DFT results

* ordered Mg0.4Cd0.6Se [I-4m2], (001) biaxial strain, ε = -0.5%: r²SCAN lowest Γ-point phonon frequency excluding acoustic modes (imaginary reported as negative) 36.52 cm-1, average ε_∞ 5.413, zero-frequency electronic refractive index (directional average) 2.327
* ZnRb2Cl2Br2 [I4/mmm]: HSE lowest Γ-point phonon frequency excluding acoustic modes (imaginary reported as negative) -36.79 cm-1
* Sc4Au3Al [R-3m], at 3 GPa: MACE-MPA-0 (machine-learned potential) lowest Γ-point phonon frequency excluding acoustic modes (imaginary reported as negative) 38.53 cm-1
* Mg2Zn2SeTe3 [R3m], +2% strain along the [11-20] axis, no transverse cell relaxation: HSE lowest Γ-point phonon frequency excluding acoustic modes (imaginary reported as negative) 33.36 cm-1
* Hg3CdSTe3 [Amm2]: MACE-MPA-0 (machine-learned potential) lowest Γ-point phonon frequency excluding acoustic modes (imaginary reported as negative) 20.85 cm-1
* TiSe2 [Pbcn], -0.8% biaxial strain in the (001) plane: GFN1-xTB (tight binding) (remark: doubtful: it relaxed to a cell whose proportions differ from the given one's by over 8%) lowest Γ-point phonon frequency excluding acoustic modes (imaginary reported as negative) 47.89 cm-1
* Ni2Pt7 [P-31m], at p = 5 GPa: PET-OMat-S (machine-learned potential) lowest Γ-point phonon frequency excluding acoustic modes (imaginary reported as negative) 63.12 cm-1
* AlHgRbF6 [P312]: r²SCAN lowest Γ-point phonon frequency excluding acoustic modes (imaginary reported as negative) 35.44 cm-1, average ε_∞ 2.051, zero-frequency electronic refractive index (directional average) 1.432, birefringence (n_e − n_o) -0.084
* ordered In0.5Ga0.5Se [Pmn21]: LDA lowest Γ-point phonon frequency excluding acoustic modes (imaginary reported as negative) 44.98 cm-1
* Co3RuZr2 [R-3m]: r²SCAN (remark: doubtful: the cells may be in different spin or electronic states, so their differences needn't come from the stated change) lowest Γ-point phonon frequency excluding acoustic modes (imaginary reported as negative) 80.73 cm-1
* GeSi6C [R3m], at p = 5 GPa: GGA-PBEsol lowest Γ-point phonon frequency excluding acoustic modes (imaginary reported as negative) 76.25 cm-1
* Al2GeO5 [Cmcm]: r²SCAN lowest Γ-point phonon frequency excluding acoustic modes (imaginary reported as negative) 162.3 cm-1, average ε_∞ 3.180, zero-frequency electronic refractive index (directional average) 1.783
* KSeO2F [P21/m], -0.8% uniaxial strain parallel to [100]: GGA-PBEsol lowest Γ-point phonon frequency excluding acoustic modes (imaginary reported as negative) 45.54 cm-1
* HfSiSe4 [I41/amd]: GGA-PBEsol lowest Γ-point phonon frequency excluding acoustic modes (imaginary reported as negative) -41.50 cm-1
* Pd4Mo [R-3m], (0001) biaxial strain, ε_∥ = +1.5%, ε_⊥ = 0: r²SCAN lowest Γ-point phonon frequency excluding acoustic modes (imaginary reported as negative) 52.41 cm-1
* Ba2AsCl [R-3m]: LDA lowest Γ-point phonon frequency excluding acoustic modes (imaginary reported as negative) 77.65 cm-1